orthorhombic Ca3Ga2P4 (space group No. 58) was studied in r²SCAN, where its isochoric heat capacity (50 K) equals 43.2 J/(mol K), its isochoric heat capacity (100 K) equals 117.0 J/(mol K), its isochoric heat capacity (200 K) equals 183.6 J/(mol K), its isochoric heat capacity (298 K) equals 204.3 J/(mol K), its isochoric heat capacity (600 K) equals 219.6 J/(mol K) and its isochoric heat capacity (1000 K) equals 222.3 J/(mol K).
Within r2SCAN+rVV10, Tl4PbI6 (space group Pbam) is found to have an isochoric heat capacity (50 K) of 221 J/(mol K), an isochoric heat capacity (100 K) of 258 J/(mol K), an isochoric heat capacity (200 K) of 271 J/(mol K), an isochoric heat capacity (298 K) of 273 J/(mol K), an isochoric heat capacity (600 K) of 274 J/(mol K) and an isochoric heat capacity (1000 K) of 274 J/(mol K).
Ba2MgGe2O7 (space group P-421m) was studied in r²SCAN, where its isochoric heat capacity (50 K) equals 53 J/(mol K), its isochoric heat capacity (100 K) equals 115 J/(mol K), its isochoric heat capacity (200 K) equals 190 J/(mol K), its isochoric heat capacity (298 K) equals 230 J/(mol K), its isochoric heat capacity (600 K) equals 276 J/(mol K) and its isochoric heat capacity (1000 K) equals 290 J/(mol K).
Within r²SCAN, antiperovskite Mn3SnN is found to have an isochoric heat capacity (50 K) of 26.5 J/(mol K), an isochoric heat capacity (100 K) of 66.0 J/(mol K), an isochoric heat capacity (200 K) of 99.0 J/(mol K), an isochoric heat capacity (298 K) of 111.0 J/(mol K), an isochoric heat capacity (600 K) of 121.0 J/(mol K) and an isochoric heat capacity (1000 K) of 123.5 J/(mol K).
hexagonal Cs5CdNi4F15 (space group No. 194) was studied in r2SCAN+U, where its isochoric heat capacity (50 K) equals 168 J/(mol K), its isochoric heat capacity (100 K) equals 335 J/(mol K), its isochoric heat capacity (200 K) equals 500 J/(mol K), its isochoric heat capacity (298 K) equals 560 J/(mol K), its isochoric heat capacity (600 K) equals 605 J/(mol K) and its isochoric heat capacity (1000 K) equals 618 J/(mol K).
Within r2SCAN+rVV10, triclinic C3H5NS2 (space group No. 2) is found to have an isochoric heat capacity (50 K) of 35 J/(mol K), an isochoric heat capacity (100 K) of 58 J/(mol K), an isochoric heat capacity (200 K) of 84 J/(mol K), an isochoric heat capacity (298 K) of 110 J/(mol K), an isochoric heat capacity (600 K) of 173 J/(mol K) and an isochoric heat capacity (1000 K) of 214 J/(mol K).
NbS3-I (space group No. 2) was studied in r2SCAN+rVV10, where its isochoric heat capacity (50 K) equals 13.6 J/(mol K), its isochoric heat capacity (100 K) equals 40.4 J/(mol K), its isochoric heat capacity (200 K) equals 72.8 J/(mol K), its isochoric heat capacity (298 K) equals 85.6 J/(mol K), its isochoric heat capacity (600 K) equals 95.6 J/(mol K) and its isochoric heat capacity (1000 K) equals 98.4 J/(mol K).
Within r²SCAN, tetragonal Mn3Pt (space group No. 115) is found to have an isochoric heat capacity (50 K) of 26.4 J/(mol K), an isochoric heat capacity (100 K) of 63.2 J/(mol K), an isochoric heat capacity (200 K) of 88.0 J/(mol K), an isochoric heat capacity (298 K) of 94.0 J/(mol K), an isochoric heat capacity (600 K) of 98.4 J/(mol K) and an isochoric heat capacity (1000 K) of 99.2 J/(mol K).
Sc(IO3)3 (space group R-3) was studied in r2SCAN+rVV10, where its isochoric heat capacity (50 K) equals 53 J/(mol K), its isochoric heat capacity (100 K) equals 120 J/(mol K), its isochoric heat capacity (200 K) equals 202 J/(mol K), its isochoric heat capacity (298 K) equals 247 J/(mol K), its isochoric heat capacity (600 K) equals 298 J/(mol K) and its isochoric heat capacity (1000 K) equals 315 J/(mol K).
Within r²SCAN, monoclinic ZnGa2Se2S2 (space group No. 5) is found to have an isochoric heat capacity (50 K) of 47.6 J/(mol K), an isochoric heat capacity (100 K) of 98.7 J/(mol K), an isochoric heat capacity (200 K) of 145.6 J/(mol K), an isochoric heat capacity (298 K) of 160.3 J/(mol K), an isochoric heat capacity (600 K) of 170.8 J/(mol K) and an isochoric heat capacity (1000 K) of 172.9 J/(mol K).
Within r²SCAN, SrCo2Ge2 (space group I4/mmm) is found to have an isochoric heat capacity (50 K) of 33.5 J/(mol K), an isochoric heat capacity (100 K) of 77.5 J/(mol K), an isochoric heat capacity (200 K) of 108.5 J/(mol K), an isochoric heat capacity (298 K) of 117.0 J/(mol K), an isochoric heat capacity (600 K) of 122.5 J/(mol K) and an isochoric heat capacity (1000 K) of 124.0 J/(mol K).
monoclinic K2Cd(SeCN)4·2H2O (space group No. 15) was studied in r2SCAN+rVV10, where its isochoric heat capacity (50 K) equals 145 J/(mol K), its isochoric heat capacity (100 K) equals 237 J/(mol K), its isochoric heat capacity (200 K) equals 330 J/(mol K), its isochoric heat capacity (298 K) equals 374 J/(mol K), its isochoric heat capacity (600 K) equals 430 J/(mol K) and its isochoric heat capacity (1000 K) equals 464 J/(mol K).